Computed values

According to r²SCAN, Ir3Rh4Mg (space group C2/m) has a mean imaginary part of the interband dielectric function from 800 to 2500 nm of 97. At the r²SCAN level, Al19Co6Pr2 (space group C2/m) shows a mean imaginary part of the interband dielectric function from 800 to 2500 nm of 33. According to r²SCAN, SnRh6Nb (space group P4/mmm) has a mean imaginary part of the interband dielectric function from 800 to 2500 nm of 52. At the r²SCAN level, ZnZr4C3 (space group P6_3/mmc) shows a mean imaginary part of the interband dielectric function from 800 to 2500 nm of 34. At the r²SCAN level, BaMg2Au2Sn2 (space group R-3m) shows a mean imaginary part of the interband dielectric function from 800 to 2500 nm of 12. According to r²SCAN, RuW2V3 (space group P4/mmm) has a mean imaginary part of the interband dielectric function from 800 to 2500 nm of 42. According to r²SCAN, Zn3Rh4Mo (space group P4/mmm) has a mean imaginary part of the interband dielectric function from 800 to 2500 nm of 35. According to r²SCAN, AlIr5Mg2P2 (space group P4/mbm) has a mean imaginary part of the interband dielectric function from 800 to 2500 nm of 28. At the r²SCAN level, La2SiP4 (space group P2_1/m) shows a mean imaginary part of the interband dielectric function from 800 to 2500 nm of 5.5. At the r²SCAN level, Ir2V3Ta3 (space group Pmm2) shows a mean imaginary part of the interband dielectric function from 800 to 2500 nm of 58. At the r²SCAN level, Ga9Pt2Yb3 (space group Immm) shows a mean imaginary part of the interband dielectric function from 800 to 2500 nm of 42. According to r²SCAN, ScTi2N2 (space group Immm) has a mean imaginary part of the interband dielectric function from 800 to 2500 nm of 20. According to r²SCAN, Zn4YCa2Ge4 (space group Immm) has a mean imaginary part of the interband dielectric function from 800 to 2500 nm of 14. According to r²SCAN, ScP (space group P6_3/mmc) has a mean imaginary part of the interband dielectric function from 800 to 2500 nm of 8.3. According to r²SCAN, Zn4PtSc (space group P6/mmm) has a mean imaginary part of the interband dielectric function from 800 to 2500 nm of 43. According to r²SCAN, MnErGe (space group Pnma) has a mean imaginary part of the interband dielectric function from 800 to 2500 nm of 24. At the r2SCAN+rVV10 level, BaAg2BiP (space group P4/nmm) shows a mean imaginary part of the interband dielectric function from 800 to 2500 nm of 13. According to r²SCAN, AgRh3La2Sb4 (space group P-4m2) has a mean imaginary part of the interband dielectric function from 800 to 2500 nm of 25. At the r²SCAN level, TaZrLaN3 (space group P2_1/m) shows a mean imaginary part of the interband dielectric function from 800 to 2500 nm of 18. At the r²SCAN level, NiScC2 (space group P4/nmm) shows a mean imaginary part of the interband dielectric function from 800 to 2500 nm of 15. At the r²SCAN level, TaZrB3 (space group Cmcm) shows a mean imaginary part of the interband dielectric function from 800 to 2500 nm of 34. According to r²SCAN, La2Ir4GeP3 (space group P-4m2) has a mean imaginary part of the interband dielectric function from 800 to 2500 nm of 23. According to r²SCAN, Sc8CP3Se4 (space group R-3m) has a mean imaginary part of the interband dielectric function from 800 to 2500 nm of 3.1. According to r²SCAN, GaY3S2 (space group Immm) has a mean imaginary part of the interband dielectric function from 800 to 2500 nm of 20. According to r²SCAN, MgTi4GaC2 (space group P-6m2) has a mean imaginary part of the interband dielectric function from 800 to 2500 nm of 27. At the r²SCAN level, Rh3W (space group P6_3/mmc) shows a mean imaginary part of the interband dielectric function from 800 to 2500 nm of 38. At the r²SCAN level, Sr4GeSi3 (space group Pmm2) shows a mean imaginary part of the interband dielectric function from 800 to 2500 nm of 9.1. At the r²SCAN level, PtPd2Rh (space group P4/mmm) shows a mean imaginary part of the interband dielectric function from 800 to 2500 nm of 54. At the r²SCAN level, PtSbAs (space group P21/c) shows a mean imaginary part of the interband dielectric function from 800 to 2500 nm of 11. At the r²SCAN level, Ga2AgHf (space group P4/mmm) shows a mean imaginary part of the interband dielectric function from 800 to 2500 nm of 21. According to r²SCAN, GaAu8 (space group Immm) has a mean imaginary part of the interband dielectric function from 800 to 2500 nm of 35. According to r²SCAN, PtHfSc (space group Pnma) has a mean imaginary part of the interband dielectric function from 800 to 2500 nm of 22.